When B2 ruthenium aluminide ([001], [110] shear strain component = +4.5%) is calculated with r2SCAN, the lowest Γ-point phonon frequency excluding acoustic modes (imaginary reported as negative) is 294.0 cm⁻¹.
We ran SevenNet-l3i5 (machine-learned potential) on Be<sub>5</sub>STe<sub>4</sub> [R3m] ((10-10) in-plane biaxial strain of +1%) and found that its lowest Γ-point phonon frequency excluding acoustic modes (imaginary reported as negative) is 43.27 cm⁻¹.
When LaCuSnS<sub>3</sub> [P2<sub>1</sub>/m] ((001) in-plane biaxial strain of -1%) is calculated with r2SCAN (remark: doubtful: it relaxed to a cell whose proportions differ from the given one's by over 8%), the lowest Γ-point phonon frequency excluding acoustic modes (imaginary reported as negative) is 48.50 cm⁻¹, the ε<sub>∞</sub> (isotropic average) is 7.337 and the orientationally averaged refractive index in the long-wavelength limit is 2.709.
We ran rVV10 on palladium diselenide (PdSe<sub>2</sub>) [P2<sub>1</sub>/c] and found that its lowest Γ-point phonon frequency excluding acoustic modes (imaginary reported as negative) is 61.96 cm⁻¹.
We ran PBEsol on WMoIrPt [Pmmm] and found that its lowest Γ-point phonon frequency excluding acoustic modes (imaginary reported as negative) is 94.32 cm⁻¹, its electron-phonon coupling strength λ is 0.430 and its mean free path of electrons at 300 K is 8.807 nm.
We ran MACE-MPA-0 (machine-learned potential) on InAl<sub>3</sub>P<sub>2</sub>Sb<sub>2</sub> [C2] and found that its lowest Γ-point phonon frequency excluding acoustic modes (imaginary reported as negative) is 73.70 cm⁻¹.
When chalcopyrite silver gallium sulfide ((110) in-plane biaxial strain of +3%) is calculated with r2SCAN, the lowest Γ-point phonon frequency excluding acoustic modes (imaginary reported as negative) is 34.73 cm⁻¹.
We ran r2SCAN on tetragonal Cd2AsI [#122] (constrained to the Cd2AsBr lattice) and found that its lowest Γ-point phonon frequency excluding acoustic modes (imaginary reported as negative) is 15.78 cm⁻¹.
When hafnium monosulfide (HfS) [I4<sub>1</sub>md] is calculated with r2SCAN, the lowest Γ-point phonon frequency excluding acoustic modes (imaginary reported as negative) is 124.1 cm⁻¹.
When CdAlBiTe [R3m] is calculated with PBEsol, the lowest Γ-point phonon frequency excluding acoustic modes (imaginary reported as negative) is 29.88 cm⁻¹, the average lattice thermal conductivity at 300 K is 6.113 W/m·K, the lattice thermal conductivity perpendicular to the c axis at 300 K is 6.151 W/m·K, the κ<sub>L</sub> along the c axis at 300 K is 6.038 W/m·K and the Tr(κ<sub>L</sub>)/3 at 300 K with zero isotopic mass variance is 6.192 W/m·K.
When LuInB2O6 [R-3] is calculated with r2SCAN, the lowest Γ-point phonon frequency excluding acoustic modes (imaginary reported as negative) is 124.6 cm⁻¹, the ε<sub>∞</sub> (isotropic average) is 3.344, the orientationally averaged refractive index in the long-wavelength limit is 1.829 and the refractive index difference n<sub>e</sub> − n<sub>o</sub> is -0.092.
We ran PBEsol on CdHgZn<sub>2</sub>S<sub>4</sub> [R3m] (-4.5% uniaxial strain parallel to [11-20]) and found that its lowest Γ-point phonon frequency excluding acoustic modes (imaginary reported as negative) is 24.78 cm⁻¹.